First-principles data

When Al2MgLi (F-43m) is calculated with DFT (r2SCAN), the volume of the unit cell is 279.4 Å³ and the number of atoms in the cell is 16.

We ran DFT (r2SCAN) on BiAgF4 (P4/mmm) and found that its conventional cell volume (6 atoms) is 91.08 Å³.

When In2SiO5 (C2/c) is calculated with DFT (r2SCAN), the unit cell volume is 798.7 Å³ and the number of formula units Z is 8.

When rock-salt SnAs (Fm-3m) is calculated with DFT (r2SCAN), the volume of the conventional unit cell is 190.2 Å³ and the number of formula units Z is 4.

When V3Ni2BiK2O12 (I4_1/acd) is calculated with r2SCAN+U, the conventional cell volume (Z = 8) is 2037 Å³.

We ran hybrid DFT (HSE06) on InLuB2O6 (R-3) and found that its unit cell volume (hexagonal axes, Z = 3) is 328.9 Å³ and its volume per atom is 10.96 Å³.

We ran DFT-PBEsol on zinc-blende InSb (F-43m) and found that its unit-cell volume is 277.6 Å³ and its number of formula units Z is 4.

We ran r2SCAN+U on FeMnLi4O6 (C2) and found that its volume of the unit cell (Z = 2) is 201.4 Å³.

When Ca4Bi2O (I4/mmm) is calculated with r2SCAN+rVV10, the volume of the conventional unit cell is 365.3 Å³, the number of formula units Z is 2 and the volume per atom is 26.09 Å³.

When TiNbTa2Si8 (C222) is calculated with DFT-PBE, the unit cell volume is 700.3 Å³ and the number of atoms in the cell is 48.

We ran vdW-DF2 on IrTeBr (P3m1) and found that its unit cell volume is 86.44 Å³ and its number of formula units Z is 1.

When TiFe3C (Pm-3m) is calculated with DFT-PBEsol, the unit cell volume is 50.65 Å³ and the number of atoms in the cell is 5.

We ran r2SCAN+rVV10 on Pt2Na3RbC4 (C2) and found that its volume of the conventional unit cell is 834.0 Å³ and its number of formula units Z is 4.

When SiGe (P-3m1) is calculated with DFT (LDA), the volume of the conventional unit cell is 84.53 Å³, the number of formula units Z is 2 and the volume per atom is 21.13 Å³.

When Ni7PtCu (Fmm2) is calculated with DFT-PBEsol, the conventional cell volume (Z = 4) is 397.9 Å³ and the volume per atom is 11.05 Å³.

We ran BEEF-vdW on In3La2YGa3 (Amm2) and found that its unit cell volume is 461.2 Å³ and its number of formula units Z is 2.

When Rb3BrF (P3m1) is calculated with optB86b-vdW, the conventional cell volume (Z = 1) is 195.9 Å³.

We ran MACE-MPA-0 (machine-learned potential) on Al2Ta3Ti3C4 (P-3m1) and found that its conventional cell volume is 155.0 Å³ and its number of atoms in the cell is 12.

We ran DFT-PBEsol on Cd2SSe (P6_3mc) and found that its unit cell volume is 211.8 Å³, its number of formula units Z is 2 and its volume per atom is 26.48 Å³.

We ran BLYP on Pt2Si (I4/mmm) and found that its unit cell volume is 100.7 Å³, its number of formula units Z is 2 and its volume per atom is 16.78 Å³.

When Fe5GaAl4 (P4/mmm) is calculated with DFT-PBEsol, the unit cell volume is 115.4 Å³ and the number of atoms in the cell is 10.

When Pb2LaNaO6 (P4/mmm) is calculated with PET-MAD-S 1.6 (machine-learned potential), the unit cell volume is 149.5 Å³ and the number of atoms in the cell is 10.

We ran DFT (r2SCAN) on Ni2PtHf (P4/mmm) and found that its unit cell volume (4 atoms) is 55.36 Å³ and its volume per atom is 13.84 Å³.

We ran r2SCAN+rVV10 on PdCs2Br3Cl (Amm2) and found that its conventional cell volume (Z = 2) is 550.8 Å³.